DFT results

Calculations on Sr2PbSe3 (strontium lead selenide) in P-3m1 with vdW-DF3-opt1 yield a cell volume V of 175.8 Å³ and a number of atoms in the cell of 6. Calculations on In3Ga2AlSb6 (indium gallium aluminum antimonide) in Pmm2 with DFT (r2SCAN) yield a cell volume V (12 atoms) of 384.1 Å³ and a volume per atom of 32.01 Å³. With DFT (r2SCAN), we obtain for SnZr4C2Sb in P-6m2 a cell volume V (8 atoms) of 144.4 Å³. With HSEsol, we obtain for CaY2O4 (calcium yttrium oxide) in Fd-3m a cell volume V of 861.8 Å³ and a number of formula units Z of 8. With DFT (r2SCAN), we obtain for Mg2PtGa8 in P4/mmm a cell volume V of 194.6 Å³, a number of formula units Z of 1 and a volume per atom of 17.69 Å³. With DFT (r2SCAN), we obtain for SnSi7 (tin silicide) in R3m a cell volume V (hexagonal axes) of 522.0 Å³ and a number of formula units Z of 3. With DFT (r2SCAN), we obtain for CrB2O6 in I41 a cell volume V (Z = 4) of 600.8 Å³ and a volume per atom of 16.69 Å³. With MACE-MPA-0+D3(BJ) (machine-learned potential), we obtain for TiZrSrBaO6 in Pmm2 a cell volume V (10 atoms) of 138.0 Å³. With PET-OMAD-S (machine-learned potential), we obtain for sodium oxide in Pn-3m a cell volume V (Z = 2) of 124.8 Å³. With r2SCAN+rVV10, we obtain for MgHgSn2As4 (magnesium mercury tin arsenide) in I-4 a cell volume V of 442.9 Å³ and a number of formula units Z of 2. Calculations on CuAt2O6 in P21 with r2SCAN+U yield a cell volume V of 251.3 Å³ and a number of formula units Z of 2. With DFT (r2SCAN), we obtain for ZrTa3Ge2 (zirconium tantalum germanide) in I4mm a cell volume V (12 atoms) of 214.1 Å³. Calculations on antifluorite Mg2Sn in Fm-3m with vdW-DF-cx yield a cell volume V of 314.8 Å³ and a number of atoms in the cell of 12. Calculations on RbYO2 (rubidium yttrium oxide) in R-3m with optB88-vdW yield a cell volume V (hexagonal axes) of 206.0 Å³ and a number of atoms in the cell of 12. With DFT (r2SCAN), we obtain for Sn3RuS4 (tin ruthenium sulfide) in P63mc a cell volume V of 407.2 Å³ and a number of atoms in the cell of 16. With r2SCAN+rVV10, we obtain for K6O3Cl in P21/m a cell volume V (Z = 2) of 460.6 Å³.